compound & symmetry & theory & result \\
\hline
Pr₃RuO₇ & Amm2, No. 38 & DFT-r2SCAN & m*_DOS (electrons) 3.1 m0; 300 K effective density of conduction-band states NC 1.4e+20 per cm³; spacing of the two lowest conduction bands in the spin channel of the CBM 0.00 eV; effective mass of holes 13 m0; valence band DOS mass 9.6 m0; effective density of states in the valence band at 300 K 7.5e+20 per cm³ \\
YbClF & P4/nmm & DFT-r2SCAN & m*_DOS (electrons) 0.63 m0; 300 K effective density of conduction-band states NC 1.3e+19 per cm³; energy separation between the two lowest conduction bands 0.33 eV; energy offset between the first and second valence bands 0.00 eV \\
C13H17BrCl2N2OPtS & P-1 & r2SCAN+rVV10 & m*_DOS (electrons) 8.6 m0; 300 K effective density of conduction-band states NC 6.4e+20 per cm³; energy separation between the two lowest conduction bands 0.04 eV; effective mass of holes 14 m0; valence band DOS mass 9.6 m0; effective density of states in the valence band at 300 K 7.5e+20 per cm³ \\
Na₃Pm₂BiTe₆ & C2/m, No. 12 & r2SCAN+rVV10 & m*_DOS (electrons) 1.4 m0; 300 K effective density of conduction-band states NC 4.2e+19 per cm³; energy separation between the two lowest conduction bands 0.12 eV; effective mass of holes 1.2 m0; valence band DOS mass 2.7 m0; effective density of states in the valence band at 300 K 1.1e+20 per cm³ \\
In₅IBr₄ & C2/m, No. 12 & r2SCAN+rVV10 & m*_DOS (electrons) 1.4 m0; 300 K effective density of conduction-band states NC 4.3e+19 per cm³; energy separation between the two lowest conduction bands 0.58 eV; effective mass of holes 0.34 m0; valence band DOS mass 0.76 m0; effective density of states in the valence band at 300 K 1.6e+19 per cm³ \\
RuMo₂Te₄ & P1̄, No. 2 & r2SCAN+rVV10 & m*_DOS (electrons) 1.2 m0; 300 K effective density of conduction-band states NC 3.2e+19 per cm³; energy separation between the two lowest conduction bands 0.33 eV; effective mass of holes 0.42 m0; valence band DOS mass 0.57 m0; effective density of states in the valence band at 300 K 1.1e+19 per cm³ \\
TbSb₂O₄Cl & P4/mmm, No. 123 & DFT-r2SCAN & m*_DOS (electrons) 0.29 m0; 300 K effective density of conduction-band states NC 4e+18 per cm³; energy separation between the two lowest conduction bands 2.06 eV; effective mass of holes 0.85 m0; valence band DOS mass 1.5 m0; effective density of states in the valence band at 300 K 4.7e+19 per cm³ \\
C₁₈H₁₈ClN₃O₄ & P1, No. 1 & r2SCAN+rVV10 & m*_DOS (electrons) 7.6 m0; 300 K effective density of conduction-band states NC 5.3e+20 per cm³; energy separation between the two lowest conduction bands 0.81 eV; effective mass of holes 17 m0; valence band DOS mass 12 m0; effective density of states in the valence band at 300 K 1.1e+21 per cm³ \\